Calculated properties

1. potassium vanadium chloride KVCl4 (I-4): r²SCAN+U+rVV10 shifted to the HSE06 gap threshold energy for direct absorption of 1 per micrometer 3.54 eV, calculated absorption threshold measured from the band-gap energy 0.12 eV, threshold energy for direct absorption of 10 per micrometer 3.66 eV, α_direct at λ = 589 nm 0.00 per μm, η_max of an ideal 0.5 μm thick solar cell (direct transitions only) 1.0 %
2. V6O7F5 (P1): r²SCAN+U ΔE_hull 34 meV/atom, mass density 4.38 g cm⁻³
3. MgCu5 (R32), neutral H interstitial, 24-atom cell: DFT (PBEsol) near-Fermi-level density of states (DOS, window half-width ≈ 0.4 eV) 0.280 states/eV per atom
4. V3Mn4Ga intermetallic (Im-3m), double counting: fixed, bands: pbesol, kelvin: 600: PBEsol+DMFT at 600 K with a fixed double counting, paramagnetic DMFT-calculated electronic gap of the paramagnet 0.0 eV, DMFT mass enhancement 2.02, γ per formula unit (DMFT) 62.5 mJ/(mol K²), largest long-lived local moment along one axis in paramagnetic DMFT 0.87 μB, maximum DMFT instantaneous local moment √⟨m_z²⟩ 2.22 μB
5. KAg2In3 intermetallic (P6/mmm): DFT (r2SCAN) mass density 6.54 g cm⁻³, decomposition energy ΔEd (compound minus competing phases) 70 meV/atom, atomisation energy per atom 2.40 eV/atom, DOS at EF 0.42 per eV per atom
6. anti-K2NiF4-type Sr4P2O, n-type conduction: HSE06 + SOC largest ratio of power factor to scattering time at 300 K 2.7 ×10¹⁰ W/(m K² s), largest ratio of power factor to scattering time at 600 K 7.1 ×10¹⁰ W/(m K² s), largest ratio of power factor to scattering time at 900 K 12 ×10¹⁰ W/(m K² s)
7. K2Mg3SiAs4 (C222): hybrid DFT (HSE06) calculated minimum direct band gap 2.01 eV, calculated energy gap including spin-orbit interaction 1.57 eV
8. RaSr2Mn2Si4O14 (C2): r²SCAN+U ΔE_hull 0.0 meV/atom, mass density 4.71 g cm⁻³, heat of formation with spin-orbit effects included -3.033 eV/atom